Simulation summary

crystal & symmetry & case & functional & E_form (EF at midgap) [eV] \\
\hline
RbYO2 & R-3m & Mg on Y's site, in the growth that favours it most & r²SCAN with HSE06 band edges & 0.53 \\
PdZnSr2O5 & #36 & fluorine-on-oxygen substitution, 4a site (0, 0.36, 0.68), in equilibrium with the host's decomposition products & r²SCAN with HSE06 band edges & 0.67 \\